| compound | space group | system | functional | Sn Mössbauer isomer shift with respect to CaSnO3 or SnO2 [mm/s] | QS(Sn) [mm/s] | main component Vzz of the EFG tensor at Sn [×10²¹ V/m²] | asymmetry parameter of the electric field gradient at Sn |
|---|---|---|---|---|---|---|---|
| BaMgPt2Sn | #119 | tin-119 Mössbauer spectra | r²SCAN | 1.77 | 0.27 | -3.22 | 0.00 |
| Mg3Ru2ZnSn3 | #189 | tin-119 Mössbauer spectra | r²SCAN | 1.64 | 0.70 | -8.36 | 0.32 |
| YMgSn2 | #123 | tin-119 Mössbauer spectra | r²SCAN | 2.22 | 1.61 | -17.0 | 0.95 |
| Ti6Sn2N | #225 | tin-119 Mössbauer spectra | r²SCAN | 1.49 | 0.00 | 0.019 | 0.00 |
| K2La2SnS6 | C2/m | 119Sn Mössbauer spectrum | r2SCAN+rVV10 | 1.08 | 0.44 | -5.23 | 0.21 |
| BaZn2SnCl8 | #147 | tin-119 Mössbauer spectra | r2SCAN+rVV10 | 4.39 | 0.41 | -4.98 | 0.00 |
| ZrSnS4 | #31 | tin-119 Mössbauer spectra | r2SCAN+rVV10 | 1.09 | -0.44 | 5.28 | 0.16 |
| SmSnF7 | #14 | tin-119 Mössbauer spectra | r²SCAN | -0.38 | 0.11 | -1.28 | 0.32 |
| SrLa5Sn3 | #193 | tin-119 Mössbauer spectra | r²SCAN | 1.84 | -0.28 | 3.24 | 0.45 |
| Ca3Ga2Sn2 | #71 | tin-119 Mössbauer spectra | r²SCAN | 1.85 | 0.67 | -7.70 | 0.58 |
| Zr3SnN | Cmcm | 119Sn Mössbauer spectrum | r²SCAN | 1.72 | -1.17 | 13.4 | 0.58 |